DFT results

[AM05] tetragonal Nb5In (P4/mmm, tetragonal): cell volume V (Z = 1) = 108.0 Å³, volume per atom = 18.00 Å³